DFT results

At the r2SCAN+U level, BiCoRhO6 in P312 shows a magnitude of e²qQ/h at the Co site of 1.25 MHz, a highest nuclear quadrupole resonance frequency of cobalt of 0.268 MHz, a V_zz(Rh) of -0.40 ×10²¹ V/m², an EFG asymmetry parameter η at the Rh site of 0.00, a V_zz(O) of -9.03 ×10²¹ V/m² and an EFG asymmetry parameter η at the O site of 0.63.
At the r²SCAN level, CaPd3Ge2 in C2/m shows a DOS at the Fermi level of 0.42 per eV per atom.
According to r²SCAN, Cr4Al3 in I4/mmm has a plasma frequency ω_p of 2.21 eV, an RMS Fermi velocity of 2.99 ×10⁵ m/s, a ρ·λ of 32.0 ×10⁻¹⁶ Ω m², a minimum unscreened plasma frequency of 1.61 eV, a highest plasma frequency ω_p in any direction of 2.46 eV and an electrical resistivity times electron mean free path (ρ·λ) for transport along the best axis of 24.6 ×10⁻¹⁶ Ω m².
According to r²SCAN, Ruddlesden-Popper Ba2SnO4 (-1% [110] uniaxial strain) has an average lateral strain of 0.250 %.
At the PBEsol+DMFT level, B2 MoW ((1+1) SL) (remark: doubtful: the result may have an error that comes from the set-up or the analysis) shows a m*/m_band of 1.057.
According to optB88-vdW, Cd2Pb2S3Te in R3m has an average volume per atom of 33.9 Å³/atom.
According to r2SCAN+rVV10, CsCrSe3 in P-1 has a V_zz(Cs) of 5.67 ×10²¹ V/m², an EFG asymmetry parameter η at the Cs site of 0.21, a magnitude of e²qQ/h at the Cs site of 0.471 MHz, a highest nuclear quadrupole resonance frequency of cesium of 0.100 MHz, a V_zz(Cr) of -6.94 ×10²¹ V/m² and an EFG asymmetry parameter η at the Cr site of 0.42.
At the r2SCAN+rVV10 level, K2IrBr4F2 in C2/m shows a m_h* (∥ b) of 2.3 m_e, a hole effective mass m_h* at 18° from [001] of 3.2 m_e and a hole effective mass m_h* at 18° from the (100) normal of 6.5 m_e.
At the r²SCAN level, SrRuGa in P4/nmm shows a ρλ figure of merit along the worst transport axis of 35.8 ×10⁻¹⁶ Ω m².
According to r2SCAN with HSE06 band edges, Ca vacancy in parawollastonite (CaSiO3) in P21/c (site 4e at 0.03 0.12 0.25) has an E_ZPL (electron capture, initial charge -1) of 4.19 eV, a Franck–Condon shift for electron capture at charge -1 of 1.38 eV, an average phonon energy ⟨ħω⟩ for electron trapping at a defect of charge -1 of 84 meV, a lower limit of the Huang-Rhys parameter for electron capture at q = -1 of 16.4, a classical ΔE_b for nonradiative electron capture at charge -1 of 1.43 eV and a PL band maximum ħω_max for radiative capture of a CBM electron in charge state -1 of 2.81 eV.
According to r²SCAN, Ra2AcBiO6 in R-3 has a V_zz(Ac) of 10.4 ×10²¹ V/m², an EFG asymmetry parameter η at the Ac site of 0.00, a V_zz(O) of 7.62 ×10²¹ V/m², an EFG asymmetry parameter η at the O site of 0.16, a magnitude of e²qQ/h at the O site of 4.72 MHz and a highest nuclear quadrupole resonance frequency of oxygen of 1.41 MHz.
At the r²SCAN level, Hf5ZrCo6 in Immm shows a net magnetization of 0.35 T and an electron spin polarisation at ε_F of 58 %.
At the RPA@r2SCAN level, AgAlSnS4 in I-4 shows a formation energy from the elements of -0.81 eV atom⁻¹.
According to r2SCAN + spin-orbit coupling, Fe3Si in P63/mmc has a MAE/V of -0.81 MJ/m³, a magnetic anisotropy ΔE of -0.077 meV per magnetic atom and a spin magnetization μ₀M of 1.80 T. Experiment gives Fe3Si (D0_3 (AlFe3 type), Fm-3m) a magnetic anisotropy constant of 0.0108 MJ/m³ (0 K). Experiment gives Fe3Si (Fm-3m) a saturation magnetisation of 1.24 T.
At the HSE level, the neutral Th self-interstitial (Th_i) in Ba2ThCu2Se5 in C2/m (30-atom cell, chemical potentials of the pure elements) (remark: doubtful: it includes the strain energy of another functional's geometry) shows a formation enthalpy of 3.80 eV.
At the r2SCAN+rVV10 level, Ag2SnTe3 in Cc shows a formation energy from the elements of -0.12 eV atom⁻¹.
At the r²SCAN level, Zr6Mn2Au in Immm shows a net spin moment of 0.23 μB per atom.
At the r2SCAN+rVV10 level, NbSbSe4 in P21/m shows a calculated density of 5.80 g/cm^3, a signed distance to the hull of all other phases (positive above) of 54 meV/atom, a cohesive energy E_c of 3.98 eV atom⁻¹ and a Fermi-level density of states of 0.13 per eV per atom.
At the r²SCAN level, Hf2NiRuSb2 in I-42d (at 600 K) shows a cubic force at classical thermal amplitudes (% of harmonic) of 17, a four-phonon percentage of the total scattering rate of heat-carrying phonons of 5 and a coherence contribution to lattice thermal conductivity in percent of 5.
At the r²SCAN level, a (10-11)-oriented Ti3O2 surface in R-3c (top layer Ti, then O, Ti and O) shows a change in distance of the outermost Ti atoms from the slab midplane on relaxation of -0.21 Å.
According to GGA-PBEsol, GeTi3O8 in P2/m has an orientationally averaged electronic relative permittivity ε_r,∞ of 6.893 and an orientationally averaged refractive index in the long-wavelength limit of 2.625.
According to r²SCAN, a neutral In-site vacancy (V_In) in Ba3Zn5In2O11 in F-43m (In-rich chemical potentials) has a formation energy of the unrelaxed defect of 9.95 eV.
According to r²SCAN, LaCu5Si in P3 (nonmagnetic calculation) has an average volume per atom of 16.2 Å³/atom.
According to r²SCAN, Ca3CrN3 in P63/m has an interstitial electron count per f.u. of 0.25.
According to r2SCAN+rVV10 shifted to the HSE06 gap, Cs3Ca2NpS6 in C2/m has a calculated onset energy in excess of the band gap E_g of 0.22 eV, a direct optical absorption onset E_onset at 10 μm⁻¹ of 2.81 eV, a direct-transition absorption coefficient α(589 nm) of 0.40 per μm and an ideal solar conversion efficiency of a 0.5 micron thick PV cell without phonon-assisted absorption of 15.8 %.
At the r²SCAN level, PtCu4Ga in P-3m1 shows a V_zz(Ga) of -7.77 ×10²¹ V/m², an EFG asymmetry parameter η at the Ga site of 0.00, a magnitude of e²qQ/h at the Ga site of 32.1 MHz and a highest nuclear quadrupole resonance frequency of gallium of 16.1 MHz.
According to r2SCAN + spin-orbit coupling, Sb2Se2S in R3m (remark: The undoped crystal's own electrons and holes change the coefficient by 10 μV/K or more up to 10¹⁸ per cm³ at 600 K and up to 10¹⁹ at 900 K, and the second set's often at heavier doping and lower temperature too. Those values hang on the gap, and on giving electrons and holes the same relaxation time. r2SCAN usually makes a gap too narrow. HSE06 gives these bands a gap of 0.55 eV) has an intrinsic carrier density at room temperature of 3.3e+15 cm⁻³, an intrinsic carrier density at 600 K of 6.5e+17 cm⁻³ and an intrinsic carrier density at 900 K of 5.8e+18 cm⁻³.
At the PET-OMat-S (machine-learned potential) level, alpha-NiS in P63/mmc shows a lowest zone-centre optic mode frequency (negative when imaginary) of 99.99 1/cm.
At the r²SCAN level, the (001) surface of NdBO3 in Pnma (ending in O over Nd, from the bulk band edges) (remark: 4f levels left out) shows an E_vac − E_VBM of 5.35 eV.
According to r²SCAN, Mg2Rh2B in Cmce has an average volume per atom of 14.0 Å³/atom.
At the r2SCAN+rVV10 level, TlAg2TeBr8 in P2/m shows a plasma frequency ω_p of 1.81 eV, an RMS Fermi velocity of 5.05 ×10⁵ m/s, a ρ·λ of 77.6 ×10⁻¹⁶ Ω m², a minimum unscreened plasma frequency of 0.17 eV, a highest plasma frequency ω_p in any direction of 3.08 eV and an electrical resistivity times electron mean free path (ρ·λ) for transport along the best axis of 26.8 ×10⁻¹⁶ Ω m².
At the r2SCAN+rVV10 with HSE06 band edges level, the Ti-ended PbTiO3(100)–CuAu(101) interface shows an n-type SBH of 0.83 eV.